First-principles data

According to r2SCAN+rVV10, amorphous Al$_2$O$_3$-B$_2$O$_3$-TiO$_2$ (18.5 mol% B$_2$O$_3$ and 14.8 mol% TiO$_2$, balance Al$_2$O$_3$) (remark: a learned potential made the glass) has a mass density (ρ) of 3.026 g/cm3, a Young's modulus (Y) of 133.493 GPa, an average coordination number of the cations of 4.379, an average nearest-neighbor bond length of 1.760 Å and a formation energy per atom of -3.080 eV/atom. At the r2SCAN+rVV10 level, Sn15.9In12.4Zr5Ge2.1O64.6 glass (remark: a learned potential made the glass) shows a mass density (ρ) of 6.42 g/cm3. At the r2SCAN+rVV10 level, Si27.6Al12.4O32.4N27.6 glass (remark: a learned potential made the glass) shows a mass density (ρ) of 2.887 g/cm3, a Young's modulus (Y) of 160.850 GPa, an average coordination number of the cations of 4.126, an average nearest-neighbor bond length of 1.740 Å and a formation energy per atom of -2.081 eV/atom. At the r²SCAN level, MgZrAs2 (magnesium zirconium arsenide) (space group I41/amd) shows a calculated density of 5.29 g/cm3, a decomposition energy (negative if stable) of 51 meV/atom, an E_coh of 4.25 eV/atom and a density of states at the Fermi level of 0.09 per eV per atom. At the r²SCAN level, BaCu2Ga2 (space group C2/c) shows a calculated density of 6.19 g/cm3, a decomposition energy (negative if stable) of 36 meV/atom, an E_coh of 3.41 eV/atom and a density of states at the Fermi level of 0.30 per eV per atom. At the PBEsol level, Au4Ca4As3P (space group Cm) shows a calculated density of 7.801 g/cm3, an average nearest-neighbor distance of 2.698 Å, a cell length a of 17.36 Å, a unit-cell parameter b of 4.353 Å, a c lattice constant of 7.523 Å and a cell angle beta (conventional cell) of 115.7 degrees. At the r2SCAN+rVV10 level, Sn23.3Ga12O64.7 glass (remark: a learned potential made the glass) shows a mass density (ρ) of 6.138 g/cm3, a Young's modulus (Y) of 123.754 GPa, an average coordination number of the cations of 5.455, an average nearest-neighbor bond length of 2.019 Å and a formation energy per atom of -1.809 eV/atom. When HfSi2 (Cmcm) is measured, the density is 7.97 g/cm³ (C49). At the r²SCAN level, ZrSi2-type hafnium disilicide shows a calculated density of 8.02 g/cm3, an E_coh of 5.79 eV/atom and a density of states at the Fermi level of 0.21 per eV per atom. In experiments on TiLa2O5 (Pnma), the density is 5500 kg/m³. According to r²SCAN, orthorhombic TiLa2O5 has a calculated density of 5.44 g/cm3 and an E_coh of 7.02 eV/atom. According to r²SCAN, intermetallic TaCo (space group Cmcm) has a calculated density of 14.15 g/cm3, an average nearest-neighbor distance of 2.529 Å, a cell length a of 3.013 Å, a unit-cell parameter b of 9.485 Å, a c lattice constant of 3.939 Å and a ⟨d⟩ from the Co site to its 11 NNs of 2.654 Å. According to r2SCAN+rVV10, Rb3Ga10Sb7 (rubidium gallium antimonide) (space group I41md) has a calculated density of 5.35 g/cm3, a decomposition energy (negative if stable) of -49 meV/atom and an E_coh of 2.96 eV/atom. At the r²SCAN level, intermetallic HfZr7 (space group P-6m2) shows a calculated density of 7.25 g/cm3, a decomposition energy (negative if stable) of 24 meV/atom, an E_coh of 5.76 eV/atom and a density of states at the Fermi level of 0.74 per eV per atom. At the r²SCAN level, Ag2HgSnTe2S2 (space group C2) shows a calculated density of 6.11 g/cm3, a decomposition energy (negative if stable) of 50 meV/atom and an E_coh of 2.71 eV/atom. In the lab, Cu2CdGeS4 (Pmn21) shows a density of 4.6067 g/cm³ (orthorhombic, X-ray density). At the r²SCAN level, wurtzite-stannite copper cadmium germanium sulfide (space group Pmn21) shows a calculated density of 4.62 g/cm3, a decomposition energy (negative if stable) of -4 meV/atom and an E_coh of 3.59 eV/atom. According to r²SCAN, Ca3ZrO5 (calcium zirconium oxide) (space group Pmc21) has a calculated density of 3.98 g/cm3, a decomposition energy (negative if stable) of 51 meV/atom and an E_coh of 6.29 eV/atom. According to r2SCAN+rVV10, SbTeSe glass (atomic ratio Sb:Te:Se = 36:34:30) (remark: a learned potential made the glass) has a mass density (ρ) of 5.59 g/cm3.